First-principles data

| Formula | Symmetry | Method | Real part ε_1 of the complex permittivity for 633 nm light | Dielectric loss factor ε″ at 633 nm wavelength |
|---|---|---|---|---|
| cubic BIr6Y2 | Fm-3m, cubic | DFT (r2SCAN) | 2.9 | 16 |
| Nb5In | P4/mmm | DFT (r2SCAN) | -5.2 | 26 |
| IrBi2 | Pnnm | r2SCAN+rVV10 | 12 | 19 |
| tsumoite (BiTe) | - | r2SCAN+rVV10 | 17 | 55 |
| La2MgSnC | P4/mmm | DFT (r2SCAN) | 4.7 | 15 |
| orthorhombic AlCaGaIr | Cmc21, orthorhombic | DFT (r2SCAN) | -9.9 | 12 |
| orthorhombic Ga5Pd5Sr2 | Pmmm, orthorhombic | DFT (r2SCAN) | -8.5 | 10 |
| rhombohedral Al2Cu3 | R-3m, rhombohedral | DFT (r2SCAN) | -1.7 | 32 |